Calculated properties

- FeTaO4 [P2/c]: r2SCAN+U C11 306 GPa, C12 171 GPa, C13 166 GPa, C22 311 GPa, C23 132 GPa, C33 354 GPa
- Ti-Mn-Au compound Ti2MnAu [P4/mmm]: r²SCAN C11 185 GPa, C12 67.0 GPa, C13 101 GPa, C33 141 GPa, C44 93.7 GPa, C66 36.2 GPa
- zinc scandium rhodium oxide (ZnScRhO4) [Imma]: r²SCAN C11 304 GPa, C12 127 GPa, C13 152 GPa, C22 298 GPa, C23 132 GPa, C33 214 GPa
- Na3MoO3F3 [R3]: r²SCAN C11 93.9 GPa, C12 39.3 GPa, C13 32.4 GPa, C33 71.3 GPa, C44 28.1 GPa, C14 2.3 GPa
- nickel palladium phosphide (Ni5PdP2) [Immm]: r²SCAN C44 57.0 GPa, C55 87.2 GPa, C66 86.9 GPa
- MgNiP4O12 [C2/c]: r2SCAN+U C46 -4.8 GPa
- lanthanum carbide (La3C2) [P-3m1]: r2SCAN+rVV10 C11 105 GPa, C12 36.1 GPa, C13 11.2 GPa, C33 54.9 GPa, C44 4.1 GPa, C14 -1.5 GPa
- europium palladium arsenide (Eu3Pd4As4) [Pmmm]: r²SCAN C44 41.6 GPa, C55 37.5 GPa, C66 37.2 GPa
- ZnGa2O4 spinel: r²SCAN C11 271 GPa, C12 161 GPa, C44 119 GPa
- lanthanum nickel zinc nitride (LaNiZnN) [P4/nmm]: r²SCAN C11 176 GPa, C12 71.1 GPa, C13 94.0 GPa, C33 204 GPa, C44 48.9 GPa, C66 44.1 GPa
- Zn2NiF6 [C2/m]: r2SCAN+U C11 109 GPa, C12 67.2 GPa, C13 66.6 GPa, C22 156 GPa, C23 56.2 GPa, C33 119 GPa
- La3Pt4As2 [C2/m]: r²SCAN C46 -1.8 GPa
- Bi2(SeO3)3 [P21/c]: r²SCAN C11 101 GPa, C12 12.0 GPa, C13 9.2 GPa, C22 47.5 GPa, C23 14.5 GPa, C33 52.6 GPa
- titanium nickel nitride (Ti3NiN) [Cmcm]: r²SCAN C44 91.7 GPa, C55 116 GPa, C66 93.9 GPa
- La-Ru-Ir-Pt compound La6RuIrPt2 [R3]: r²SCAN C15 -1.2 GPa
- copper rhodium selenide (CuRhSe2) [R-3m]: r²SCAN C11 120 GPa, C12 48.7 GPa, C13 70.2 GPa, C33 248 GPa, C44 7.2 GPa, C14 -0.2 GPa